Simulation summary

[r2SCAN meta-GGA] H10Ra4Sr in R-3m: Sr–H nearest-neighbor distance = 2.51 angstrom, Ra–H nearest-neighbor distance = 2.80 angstrom
[r2SCAN meta-GGA] PtSc2Si3 in Fmmm: dNN(Si–Si) = 2.28 angstrom, Pt–Si nearest-neighbor distance = 2.31 angstrom, Sc–Si nearest-neighbor distance = 2.94 angstrom, Sc–Pt nearest-neighbor distance = 2.97 angstrom
[r²SCAN+rVV10] LiNaPo in Pnma: Li–Po nearest-neighbor distance = 2.88 angstrom, Na–Po nearest-neighbor distance = 3.22 angstrom
[r²SCAN+rVV10] Br3HgLi in Cmc2_1: Hg–Br nearest-neighbor distance = 2.53 angstrom, Li–Br nearest-neighbor distance = 2.68 angstrom
[r²SCAN+U] Ba6Ni5O15 in R32: Ni–O nearest-neighbor distance = 1.83 angstrom, Ba–O nearest-neighbor distance = 2.57 angstrom
[r2SCAN meta-GGA] AgAu2Ba8 in C2/m: Ba–Au nearest-neighbor distance = 3.27 angstrom, Ba–Ag nearest-neighbor distance = 3.49 angstrom
[r²SCAN+rVV10] NH4La(C2O4)(SO4)·H2O in P21/c: H–O nearest-neighbor distance = 0.98 angstrom, N–H nearest-neighbor distance = 1.02 angstrom, C–O nearest-neighbor distance = 1.25 angstrom, S–O nearest-neighbor distance = 1.47 angstrom, La–O nearest-neighbor distance = 2.45 angstrom
[r²SCAN+U] Ag4NiO6Te in P-1: Te–O nearest-neighbor distance = 1.91 angstrom, Ni–O nearest-neighbor distance = 2.03 angstrom, Ag–O nearest-neighbor distance = 2.08 angstrom
[r2SCAN meta-GGA] Al12Pd7Y2 in P-6: Pd–Al nearest-neighbor distance = 2.49 angstrom, Y–Pd nearest-neighbor distance = 3.16 angstrom, Y–Al nearest-neighbor distance = 3.18 angstrom
[r2SCAN meta-GGA] Ga5La in I4/mmm: dNN(Ga–Ga) = 2.44 angstrom, La–Ga nearest-neighbor distance = 3.31 angstrom
[r2SCAN meta-GGA] MgBe13 in Fm-3c: dNN(Be–Be) = 2.12 angstrom, Mg–Be nearest-neighbor distance = 2.97 angstrom
[r²SCAN+rVV10] Br10Nd6Ru in P-1: Nd–Ru nearest-neighbor distance = 2.71 angstrom, Nd–Br nearest-neighbor distance = 2.88 angstrom
[r2SCAN meta-GGA] CeFe2H6Hf in R-3m: Fe–H nearest-neighbor distance = 1.61 angstrom, Hf–H nearest-neighbor distance = 2.07 angstrom, Ce–H nearest-neighbor distance = 2.49 angstrom
[r2SCAN meta-GGA] Al9Sr5 in R-3m: dNN(Al–Al) = 2.69 angstrom, Sr–Al nearest-neighbor distance = 3.32 angstrom
[r2SCAN meta-GGA] LaRh2Sb2 in P4/nmm: Rh–Sb nearest-neighbor distance = 2.60 angstrom, La–Rh nearest-neighbor distance = 3.45 angstrom
[r2SCAN meta-GGA] Al4Fe5W in P4/mmm: Fe–Al nearest-neighbor distance = 2.51 angstrom, W–Fe nearest-neighbor distance = 2.60 angstrom
[r2SCAN meta-GGA] AgAlSiO4 in I-4: Si–O nearest-neighbor distance = 1.63 angstrom, Al–O nearest-neighbor distance = 1.75 angstrom, Ag–O nearest-neighbor distance = 2.42 angstrom
[r2SCAN meta-GGA] La3AgZn3 in Imm2: dNN(Zn–Zn) = 2.69 angstrom, Ag–Zn nearest-neighbor distance = 2.71 angstrom, La–Zn nearest-neighbor distance = 3.15 angstrom
[r2SCAN meta-GGA] Mn2Nb in P6_3/mmc: dNN(Mn–Mn) = 2.44 angstrom, Nb–Mn nearest-neighbor distance = 2.91 angstrom
[r2SCAN meta-GGA] Rh2SiAs in Pmc21: Rh–Si nearest-neighbor distance = 2.38 angstrom, Rh–As nearest-neighbor distance = 2.44 angstrom
[r²SCAN+rVV10] Rb2HgZrCl6 in R-3: Zr–Cl nearest-neighbor distance = 2.47 angstrom, Rb–Cl nearest-neighbor distance = 3.34 angstrom, Hg–Cl nearest-neighbor distance = 3.36 angstrom
[r2SCAN meta-GGA] In2RuY4 in C2/m: Y–Ru nearest-neighbor distance = 2.70 angstrom, dNN(In–In) = 3.02 angstrom
[r2SCAN meta-GGA] Y3RuIn in Fmmm: dNN(In–In) = 2.73 angstrom, Y–Ru nearest-neighbor distance = 2.84 angstrom
[r2SCAN meta-GGA] BaLaN3Zr in P2_1/m: Zr–N nearest-neighbor distance = 2.09 angstrom, La–N nearest-neighbor distance = 2.52 angstrom, Ba–N nearest-neighbor distance = 2.84 angstrom